Computed values

Compound & Space group & Functional & Result \\
\hline
Mn3CuScO8 & P63mc & PBE+U & volume of the conventional unit cell (Z = 2) 285.7 Å³ \\
HgY2O4 & C2/m & r2SCANh & volume of the conventional unit cell 413.0 Å³; number of atoms in the cell 28 \\
Cu7Ag & P-6m2 & EAM (force field) & volume of the conventional unit cell (Z = 1) 111.6 Å³ \\
Si16Sb8As30Te9 & P-3 & r2SCAN+rVV10 & volume of the conventional unit cell (Z = 1) 1684 Å³ \\
GaAc2N3 & C2/c & DFT (r2SCAN) & volume of the conventional unit cell (Z = 8) 816.5 Å³ \\
Zr4TiSi3 & I4/mcm & DFT (r2SCAN) & volume of the conventional unit cell 593.6 Å³; number of formula units Z 4 \\
ScYO3 & P3m1 & DFT (PBEsol) & volume of the conventional unit cell 60.53 Å³; number of formula units Z 1 \\
PtCo4Mo2GeSi4 & I4mm & DFT (PBEsol) & volume of the conventional unit cell (Z = 2) 289.7 Å³; volume per atom 12.07 Å³ \\
MgCu6S6 & R-3m & DFT (r2SCAN) & volume of the conventional unit cell (hexagonal axes) 643.9 Å³; number of atoms in the cell 39 \\
CdBaPF & P4/nmm & SevenNet-l3i5 (machine-learned potential) & volume of the conventional unit cell (Z = 2) 185.7 Å³; volume per atom 23.21 Å³ \\
Al3Cu & Pm-3n & DFT (r2SCAN) & volume of the conventional unit cell 118.6 Å³; number of formula units Z 2; volume per atom 14.83 Å³ \\
ordered BaHf0.75Zr0.25O3 & P4/mmm & MACE-MPA-0 (machine-learned potential) & volume of the conventional unit cell (20 atoms) 300.2 Å³; volume per atom 15.01 Å³ \\
ZnMo2Ti3 & Cmmm & MACE-MPA-0 (machine-learned potential) & volume of the conventional unit cell (Z = 2) 189.1 Å³ \\
Yb-124 (Cu4YbBa2O8) & - & DFT (r2SCAN) & volume of the conventional unit cell 399.0 Å³; number of atoms in the cell 30; volume per atom 13.30 Å³ \\
Ni3K2Cs2F10 & I4/mmm & r2SCAN+U & volume of the conventional unit cell (34 atoms) 515.4 Å³ \\
CrMnO4 & I41md & DFT (r2SCAN) & volume of the conventional unit cell (24 atoms) 223.4 Å³ \\
La2Cs2TeSe3 & P3m1 & B3LYP & volume of the conventional unit cell 319.0 Å³; number of formula units Z 1; volume per atom 39.87 Å³ \\
SnGeSiO6 & P2 & rigid-ion Morse (force field) & volume of the conventional unit cell 161.9 Å³; number of atoms in the cell 9; volume per atom 17.98 Å³ \\
GaSe & Fm-3m & DFT (PBE) & volume of the conventional unit cell 168.7 Å³; number of atoms in the cell 8 \\
CuAg2Sr2O2Se2 & I4/mmm & DFT (r2SCAN) & volume of the conventional unit cell (Z = 2) 328.3 Å³ \\
Zn5Sr & P6/mmm & SOGGA11 & volume of the conventional unit cell 131.5 Å³; number of formula units Z 1 \\
RbSn2Br5 & I4/mcm & rVV10 & volume of the conventional unit cell (Z = 4) 1034 Å³ \\
Mg2CdHgTe4 & Pm & DFT (PBEsol) & volume of the conventional unit cell 267.5 Å³; number of formula units Z 1 \\
Mn6RuPt & P4/mmm & DFT (r2SCAN) & volume of the conventional unit cell (8 atoms) 113.0 Å³ \\
In8Sn & I4/mmm & DFT (r2SCAN) & volume of the conventional unit cell 475.2 Å³; number of atoms in the cell 18 \\
WSSe & Pnnm & PET-OMAD-S+D3(BJ) (machine-learned potential) & volume of the conventional unit cell 212.8 Å³; number of atoms in the cell 12 \\
Mo2Fe3RbO11 & P321 & r2SCAN+U & volume of the conventional unit cell (17 atoms) 258.7 Å³; volume per atom 15.22 Å³ \\
Sc2ZnCoGa4 & Amm2 & SG4 & volume of the conventional unit cell 250.5 Å³; number of formula units Z 2 \\
Fe2CaP2 & I4/mmm & DFT (r2SCAN) & volume of the conventional unit cell (Z = 2) 160.3 Å³ \\
TiCu3LiSe4 & P-43m & DFT (r2SCAN) & volume of the conventional unit cell 185.9 Å³; number of formula units Z 1; volume per atom 20.66 Å³ \\
ordered SnS0.2Se0.8 & C2/m & DFT (PBEsol) & volume of the conventional unit cell (20 atoms) 513.4 Å³; volume per atom 25.67 Å³ \\
CdZnTe2 & R3m & DFT (PBEsol) & volume of the conventional unit cell (hexagonal axes) 369.4 Å³; number of formula units Z 3; volume per atom 30.79 Å³ \\